Simulation summary

## AuSi4Sb2 in C2/m
PET-OMat-S (machine-learned potential) results
remark: without LO-TO splitting
highest optical phonon frequency at Γ: 442 1/cm